{"compound": "ScGaO3 (scandium gallium oxide)", "space_group": "R3c, No. 161", "method": "GGA-PBE", "cell volume V (hexagonal axes, Z = 6) [Å³]": 330.6, "volume per atom [Å³]": 11.02}
{"compound": "sodium hexachlorozirconate", "space_group": "P-31m, No. 162", "method": "HSE06+D3", "unit cell volume [Å³]": 219.2, "number of formula units Z": 1, "volume per atom [Å³]": 24.35}
{"compound": "I1 Ir1 Te1", "space_group": "P3m1, No. 156", "method": "vdW-DF-cx", "cell volume V [Å³]": 162.3, "number of formula units Z": 2}
{"compound": "molybdenum mononitride", "space_group": "I4/mmm, No. 139", "method": "optB88-vdW", "unit cell volume (8 atoms) [Å³]": 94.63, "volume per atom [Å³]": 11.83}
{"compound": "Ba1 I4 O12 Pd1", "space_group": "P1, No. 1", "method": "AM05", "volume of the conventional unit cell (Z = 1) [Å³]": 307.4, "volume per atom [Å³]": 17.08}
{"compound": "intermetallic AlMo", "space_group": "P2/m, No. 10", "method": "EAM (force field)", "volume of the conventional unit cell [Å³]": 100.8, "number of formula units Z": 3}
{"compound": "intermetallic Mg3Cu4Al", "space_group": "I4/mmm, No. 139", "method": "SG4", "volume of the unit cell (Z = 2) [Å³]": 231.3}
{"compound": "intermetallic Lu12Fe3In2", "space_group": "I4/mmm, No. 139", "method": "GGA-PBE", "cell volume [Å³]": 837.8, "number of formula units Z": 2}